compound, space group, method, result
Nb2Ni2Zn, P4/mbm, DFT (r2SCAN), energy above hull 75 meV/atom; cohesive energy 4.89 eV/atom; states at Fermi level 0.80 per eV per atom; unenhanced Sommerfeld coefficient 9.40 mJ/(mol K²); density 8.52 g/cm³
SrNiZn, C2/m, DFT (r2SCAN), energy above hull 51 meV/atom; cohesive energy 2.78 eV/atom; states at Fermi level 0.61 per eV per atom; unenhanced Sommerfeld coefficient 4.29 mJ/(mol K²); density 5.45 g/cm³
Zn₅AuPd₂, I4/mmm, DFT (r2SCAN), energy above hull 36 meV/atom; cohesive energy 2.73 eV/atom; states at Fermi level 0.29 per eV per atom; unenhanced Sommerfeld coefficient 5.52 mJ/(mol K²); density 10.56 g/cm³; formation energy with spin-orbit coupling -0.363 eV/atom
Rh₃Se₄, P1̄, DFT (r2SCAN), energy above hull 47 meV/atom; cohesive energy 4.22 eV/atom; states at Fermi level 0.45 per eV per atom; unenhanced Sommerfeld coefficient 7.42 mJ/(mol K²); density 8.00 g/cm³
RhNi₂Sb, I4̄m2, DFT (r2SCAN), energy above hull 104 meV/atom; cohesive energy 4.48 eV/atom; states at Fermi level 0.69 per eV per atom; unenhanced Sommerfeld coefficient 6.48 mJ/(mol K²); density 10.52 g/cm³; formation energy with spin-orbit coupling -0.154 eV/atom
Y2NiGe4, Amm2, DFT (r2SCAN), energy above hull 0.0 meV/atom; cohesive energy 4.78 eV/atom; states at Fermi level 0.32 per eV per atom; unenhanced Sommerfeld coefficient 5.25 mJ/(mol K²); density 6.49 g/cm³
Pd₆Mn₅Ge, C2/m, DFT (r2SCAN), energy above hull 37 meV/atom; cohesive energy 4.21 eV/atom; states at Fermi level 0.31 per eV per atom; unenhanced Sommerfeld coefficient 8.9 mJ/(mol K²); density 9.23 g/cm³
Sn₃SbAs₄, Cmmm, DFT (r2SCAN), energy above hull 51 meV/atom; cohesive energy 2.98 eV/atom; states at Fermi level 0.37 per eV per atom; unenhanced Sommerfeld coefficient 7.04 mJ/(mol K²); density 6.73 g/cm³; formation energy with spin-orbit coupling -0.003 eV/atom
Ca2LaMg, I4/mmm, DFT (r2SCAN), energy above hull 18 meV/atom; cohesive energy 2.50 eV/atom; states at Fermi level 0.58 per eV per atom; unenhanced Sommerfeld coefficient 5.44 mJ/(mol K²); density 2.73 g/cm³
ZnRhNiZr, F4̄3m, DFT (r2SCAN), energy above hull 79 meV/atom; cohesive energy 4.88 eV/atom; states at Fermi level 0.70 per eV per atom; unenhanced Sommerfeld coefficient 6.60 mJ/(mol K²); density 8.97 g/cm³
GaCu₃Se₄, I4̄2m, DFT (r2SCAN), energy above hull 0.0 meV/atom; cohesive energy 3.48 eV/atom; states at Fermi level 0.71 per eV per atom; unenhanced Sommerfeld coefficient 13.36 mJ/(mol K²); density 5.70 g/cm³
IrRh₄Ti₅, P4/mmm, DFT (r2SCAN), energy above hull 24 meV/atom; cohesive energy 6.05 eV/atom; states at Fermi level 0.86 per eV per atom; unenhanced Sommerfeld coefficient 20.2 mJ/(mol K²); density 9.48 g/cm³; formation energy with spin-orbit coupling -0.819 eV/atom
Ga₂IrRuCa, P4/nmm, DFT (r2SCAN), energy above hull 83 meV/atom; cohesive energy 4.71 eV/atom; states at Fermi level 0.45 per eV per atom; unenhanced Sommerfeld coefficient 5.25 mJ/(mol K²); density 8.69 g/cm³; formation energy with spin-orbit coupling -0.460 eV/atom
Fe2Pd4Cu3, C2/m, DFT (r2SCAN), energy above hull 34 meV/atom; cohesive energy 4.27 eV/atom; states at Fermi level 0.43 per eV per atom; unenhanced Sommerfeld coefficient 9.09 mJ/(mol K²); density 10.11 g/cm³
Al₄Mg₈La, I4/mmm, DFT (r2SCAN), energy above hull 28 meV/atom; cohesive energy 2.58 eV/atom; states at Fermi level 0.38 per eV per atom; unenhanced Sommerfeld coefficient 11.8 mJ/(mol K²); density 2.62 g/cm³
RuSr₂N₂, I4/mmm, DFT (r2SCAN), energy above hull 61 meV/atom; cohesive energy 4.50 eV/atom; states at Fermi level 0.12 per eV per atom; unenhanced Sommerfeld coefficient 1.40 mJ/(mol K²); density 5.26 g/cm³